{"formula": "Hf2N2Se", "sg": "P-3m1", "xc": "DFT (r2SCAN)", "specific heat cv at 298 K [J g⁻¹ K⁻¹]": 0.215}
{"formula": "Mg5TeSe4", "sg": "P3m1", "xc": "r2SCAN+rVV10", "specific heat cv at 298 K [J g⁻¹ K⁻¹]": 0.407}
{"formula": "lithium zinc silicate", "sg": "P21/c", "xc": "DFT (r2SCAN)", "specific heat cv at 298 K [J g⁻¹ K⁻¹]": 0.793}
{"formula": "rhodonite (manganese metasilicate)", "sg": "P-1", "xc": "r2SCAN+U", "specific heat cv at 298 K [J g⁻¹ K⁻¹]": 0.650}
{"formula": "monazite-type CaSeO4", "sg": "P21/c", "xc": "DFT (r2SCAN)", "specific heat cv at 298 K [J g⁻¹ K⁻¹]": 0.603}
{"formula": "Sr3YCr2O8", "sg": "P1", "xc": "r2SCAN+U", "specific heat cv at 298 K [J g⁻¹ K⁻¹]": 0.482}
{"formula": "Ga2MnSeS3", "sg": "P1", "xc": "DFT (r2SCAN)", "specific heat cv at 298 K [J g⁻¹ K⁻¹]": 0.428}
{"formula": "KMgBO3", "sg": "P213", "xc": "DFT (r2SCAN)", "specific heat cv at 298 K [J g⁻¹ K⁻¹]": 0.842}
{"formula": "Tl2Mn(SO4)2·6H2O", "sg": "P21/c", "xc": "r2SCAN+U+rVV10", "specific heat cv at 298 K [J g⁻¹ K⁻¹]": 0.549}
{"formula": "copper(III) oxide", "sg": "Fdd2", "xc": "DFT (r2SCAN)", "specific heat cv at 298 K [J g⁻¹ K⁻¹]": 0.521}
{"formula": "LiDySe2", "sg": "R-3m", "xc": "DFT (r2SCAN)", "specific heat cv at 298 K [J g⁻¹ K⁻¹]": 0.292}
{"formula": "ScCoTe", "sg": "F-43m", "xc": "DFT (r2SCAN)", "specific heat cv at 298 K [J g⁻¹ K⁻¹]": 0.300}
{"formula": "Zr3HfO8", "sg": "P-1", "xc": "DFT (r2SCAN)", "specific heat cv at 298 K [J g⁻¹ K⁻¹]": 0.388}
{"formula": "Na2AlO4H4Cl", "sg": "P4/nmm", "xc": "DFT (r2SCAN)", "specific heat cv at 298 K [J g⁻¹ K⁻¹]": 1.09}
{"formula": "Rb2Cd2(SO4)3", "sg": "P213", "xc": "DFT (r2SCAN)", "specific heat cv at 298 K [J g⁻¹ K⁻¹]": 0.481}
{"formula": "Sc2Ba3O5S", "sg": "P4/mmm", "xc": "DFT (r2SCAN)", "specific heat cv at 298 K [J g⁻¹ K⁻¹]": 0.382}